Computed values

According to r2SCAN meta-GGA, SnY2La in No. 63 has an average Bader volume of La of 29.0 Å3, an average Bader volume of Y of 26.4 Å3 and an average Bader volume of Sn of 46.8 Å3.
According to r2SCAN+rVV10, CF on In2Se3-down has an interlayer binding energy of 11.8 meV Å⁻², an interfacial distance of 3.08 Å and a dipole-induced potential step at the interface of -0.0285 eV.
According to r2SCAN meta-GGA, Ag6HgF12 in R-3 has a DOS at the Fermi level (SOC included) of 0.38 per eV per atom.
At the HSE06 hybrid DFT level, the H_i-Ti_Mg complex in B1 MgO shows a total magnetic moment in charge state +3 of 0 Bohr magnetons, a total magnetic moment in charge state +2 of 1 Bohr magnetons, a total magnetic moment in charge state +1 of 0 Bohr magnetons, a total magnetic moment in charge state 0 of 1 Bohr magnetons and a total magnetic moment in charge state -1 of 2 Bohr magnetons.
At the r2SCAN+D3(BJ)-ATM level, Hf2ZrS5Se in Cm shows an E_f of -1.83 eV/atom.
At the DD-RSH-CAM level, TiHf2SiC4 in No. 156 shows a calculated band gap Eg of 1.50 eV.
According to r2SCAN+rVV10, YLaSr2S4 in No. 10 (remark: metallic, and in good metals electrons carry most of the heat) has a B/G ratio of 1.63, a longitudinal speed of sound of 5.44 km s⁻¹, a S-wave velocity VS of 3.16 km s⁻¹, a mean acoustic wave velocity of 3.51 km s⁻¹, a characteristic Debye temperature Θ of 358 K and a minimal lattice thermal conductivity (k_min) of 0.77 W m⁻¹ K⁻¹.
According to r2SCAN+rVV10 shifted to the HSE06 gap, HfMgCl6 in No. 163 has a direct absorption onset at α = 1 μm⁻¹ of 5.50 eV, a calculated absorption onset relative to the band gap of 0.08 eV, a direct absorption onset at α = 10 μm⁻¹ of 5.61 eV, a direct contribution to the absorption coefficient at 589 nm of 0.00 per μm and an ideal solar cell efficiency η (thickness L = 0.5 μm, direct absorption) of 0.0 %.
According to r2SCAN meta-GGA, alpha-MnAs in No. 194 has a NN Mn–As separation of 2.59 Å.
According to r2SCAN meta-GGA, SrHfO3 in C2/m has a unit-cell edge length a of 11.61 Å, a b of 3.871 Å, a unit-cell parameter c of 6.762 Å, a density of 6.911 g/cc, an average nearest-neighbor distance ⟨dNN⟩ of 2.099 Å and a conventional unit cell angle β of 96.54 degrees. When SrHfO3 (perovskite) is measured, the density is 7.74 g/cm³ (from unit-cell volume).
At the r2SCAN meta-GGA level, an Al4Ti2Y(100) slab in No. 139 (terminated by 2 Al, with YTi2 beneath) shows a tensile surface stress τ averaged over in-plane directions of 2.1 N/m.
According to DFT (PBEsol), PbHf2Sr3O9 in No. 164 (keeping the Ba3Hf2PbO9 lattice) has a frequency of the lowest Γ-point optical mode (negative values denote imaginary frequencies) of -136.2 1/cm, an average ε∞ of 4.721, an isotropically averaged refractive index n(λ → ∞) of 2.173 and a double refraction (ne − no) of -0.004.
According to r2SCAN meta-GGA, Cr2Rh6Pd in C2/m has an absolute value of eQV_zz/h at the palladium nucleus of 57.8 MHz and a frequency of the uppermost Pd NQR line of 16.6 MHz.
At the r2SCAN+rVV10 level, RbKAgBi in Amm2 shows a NN Ag–Bi separation of 2.77 Å, a NN K–Bi separation of 3.68 Å and a NN Rb–Bi separation of 3.68 Å.
According to r2SCAN+rVV10, Ag3NpI2Cl6 in C2/m has an absolute local spin moment on Np including SOC of 2.70 Bohr magnetons and a total ms (with SOC) of 2.30 μB per formula unit.
At the r2SCAN meta-GGA level, TlAc2Ge2 in No. 127 shows a G of 30 GPa and a Young's modulus E of 77 GPa.
At the r2SCAN meta-GGA level, ZnPd2 in No. 164 shows an average Bader volume of Pd of 16.0 Å3 and an average Bader volume of Zn of 11.2 Å3.
According to r2SCAN meta-GGA, Pt3RhSb8 in No. 148 has a DOS at EF of 0.27 per eV per atom.
According to r2SCAN+rVV10 with HSE06 band edges, Ga vacancy in Sc3GaTe6 in Cmc21 (in the growth that favours it most) has a defect formation energy with EF halfway between the VBM and CBM of 0.84 eV.
According to r2SCAN meta-GGA, GaAgSr2F8 in No. 12 (remark: elastically unstable) has an elastic constant C11 of 120 GPa, an elastic constant C12 of 12.9 GPa, an elastic constant C13 of 54.8 GPa, an elastic constant C22 of 83.2 GPa, an elastic constant C23 of 17.4 GPa and an elastic constant C33 of 90.7 GPa.
According to r2SCAN meta-GGA, the interface between IrO2 and CdZnTe2(001) has an interfacial energy of -0.41 J m-2.
According to r2SCAN+U, MnZn2SiO6 in No. 4 has a hole effective mass along b of 3.6 mₑ and a hole effective mass along [001] of 10 mₑ.
According to DFT (PBEsol), V2CO in No. 194 (sheared by +2.4% between the [0001] and [1-100] axes) has a N(E) within ~0.2 eV of EF of 0.618 states/eV per atom, an elastic strain energy of 1.587 meV per atom and a shear component of the stress tensor of 2.302 GPa.
At the PET-OMAD-S (machine-learned potential) level, ordered InGaS0.5Te2.5 in No. 8 (+4.5% biaxial strain parallel to (100)) shows an average volume per atom of 33.4 Å³/atom.
At the HSE06 + SOC level, a Si0.5Ge0.5/Si0.875Sn0.125 heterostructure, coherently strained to (001)-oriented Si0.5Ge0.5 shows a conduction band discontinuity ΔEc (positive if higher in Si0.875Sn0.125) of -0.161 eV, a valence band discontinuity ΔEv (positive if higher in Si0.5Ge0.5) of 0.037 eV, a calculated energy gap of Si0.5Ge0.5 of 0.968 eV and a calculated energy gap of Si0.875Sn0.125 of 0.844 eV.
At the r2SCAN+rVV10 level, a Fm-3m GeTe(100)/P6_3/mmc GaS(0001) stack shows a work of separation per unit area of 0.30 J m-2, a shortest distance across the interface of 3.67 Å and an interfacial dipole shift of 0.03 eV.
According to r2SCAN+rVV10 with HSE06 band edges, the Rh(111)/rock salt-structured BaO(001) interface has a Schottky barrier Φn of 1.77 eV.
At the r2SCAN+rVV10 level, AgFr2SbBr6 in No. 225 shows an average electron effective mass of 0.28 mₑ.
At the SG4 level, CuPt5Si in No. 123 shows a stiffness matrix element C33 of 316.5 GPa, a stiffness matrix element C44 of 93.29 GPa, a ν_VRH of 0.347, an aggregate compressional wave velocity VP of 4.556 km s⁻¹, a shear sound speed (polycrystalline) of 2.204 km s⁻¹ and a θD from the mean sound velocity of 301.1 K.
At the r2SCAN+rVV10 level, CuSrSbTe3 in No. 11 shows an E_f of -0.69 eV/atom.
At the r2SCAN+U level, Ca3Ti2Si3O12 in Ia-3d shows a total magnetic moment per atom of 0.00 μ_B/atom.
At the r2SCAN meta-GGA level, Li8HfO6 in P63cm shows an E_f of -2.32 eV/atom.